Calculated properties

With PBEsol+DMFT, we obtain for ZrNbW in Imma, #74 a γ$_{el}$ of 7.629 mJ/(mol K²).
With PBEsol+DMFT, we obtain for V2Re7 in P-3m1 a γ$_{el}$ of 16.308 mJ/(mol K²).
Calculations on Nb$_2$Cr$_3$Mo in R-3m, #166 (biaxial ε$_∥$ = -0.5%, (0001) plane) with PBEsol+DMFT yield a γ$_{el}$ of 22.026 mJ/(mol K²).
Calculations on TiCu2Ga in Fm-3m with PBEsol+DMFT yield a γ$_{el}$ of 4.560 mJ/(mol K²).
Calculations on CoCu in P-3m1, #164 (under an applied pressure of 15 GPa) with PBEsol+DMFT yield a γ$_{el}$ of 13.488 mJ/(mol K²).
Calculations on Ba4IrRh3Sb4F4 in I-42m with PBEsol+DMFT yield a γ$_{el}$ of 18.37 mJ/(mol K²).
Calculations on the (010) surface of Fe5NiAl6 in Cmmm (18.1 Å film) with PBEsol+DMFT yield a γ$_{el}$ of 92.11 mJ/(mol K²).
With PBEsol+DMFT, we obtain for ReNbS$_4$ in R3m, #160 a γ$_{el}$ of 12.264 mJ/(mol K²).
With PBEsol+DMFT, we obtain for ordered Hf$_{0.5}$Zr$_{0.5}$Fe$_2$ in F-43m, #216 a γ$_{el}$ of 34.14 mJ/(mol K²).
With PBEsol+DMFT, we obtain for NiMgZn$_5$ in P4/mmm, #123 a γ$_{el}$ of 5.859 mJ/(mol K²).
Calculations on Ti3Fe4Ga in P4/mmm with PBEsol+DMFT yield a γ$_{el}$ of 11.624 mJ/(mol K²).
Calculations on a (100)-oriented surface of RuIr$_2$Co in I4/mmm, #139 (5.6-Å-thick slab) with PBEsol+DMFT yield a γ$_{el}$ of 16.356 mJ/(mol K²).
With PBEsol+DMFT, we obtain for VPdS2 in P-6m2 a γ$_{el}$ of 8.848 mJ/(mol K²).
Calculations on Hf$_4$RhCu in P4/mmm, #123 with PBEsol+DMFT yield a γ$_{el}$ of 8.040 mJ/(mol K²).
With PBEsol+DMFT, we obtain for ZrNbNiP in P2$_1$/m, #11 a γ$_{el}$ of 9.400 mJ/(mol K²).
Calculations on Co$_3$Pt$_3$Cu in Cm, #8 with PBEsol+DMFT yield a γ$_{el}$ of 127.19 mJ/(mol K²).